DFT results

1. UHo$_3$K$_3$S$_8$ (R$\bar{3}$m, no. 166): r2SCAN+rVV10 net moment without 4f moments 0.00 μB per formula unit
2. UTbCa$_2$O$_6$ (R3, no. 146): r2SCAN+U net moment without 4f moments 1 μB per formula unit, magnetisation without 4f moments 0.079 T
3. Tb7MnI12 (R-3): r2SCAN+rVV10 net moment without 4f moments 0.00 μB per formula unit
4. TmCo4B4 (P42/nmc): r²SCAN net moment without 4f moments 0.00 μB per formula unit